Calculated properties

With r2SCAN+rVV10, we obtain for monoclinic GeTa$_2$Te$_4$ (P2$_1$/c) an E$_{form}$ of -0.43 eV/atom. With r²SCAN, we obtain for tetragonal Y$_2$Pd$_5$Ag (I4/mmm) an E$_{form}$ of -0.81 eV/atom. With r²SCAN, we obtain for monoclinic ordered Mg$_{0.5}$Zn$_{2.5}$Rh$_2$ (C2/m) an E$_{form}$ of -0.45 eV/atom. With GGA-PBEsol, we obtain for zinc-blende InSb an E$_{form}$ of -0.08 eV/atom. As measured, it has a formation enthalpy of -30.5 kJ/mol (cubic, 298 K). With revPBE+D3, we obtain for Sr2CuO2Cl2 (I4/mmm) an E$_{form}$ of -2.16 eV/atom. With r2SCAN+rVV10, we obtain for orthorhombic TcI$_2$Cl$_2$ (Immm) an E$_{form}$ of -0.62 eV/atom. With r²SCAN, we obtain for monoclinic RbTl$_2$InBr$_4$ (P2/m) an E$_{form}$ of -1.25 eV/atom. Calculations on monoclinic SnNi$_2$Se$_2$S (C2/m) with LDA (remark: doubtful: it includes the strain energy of another functional's geometry) yield an E$_{form}$ of -0.36 eV/atom.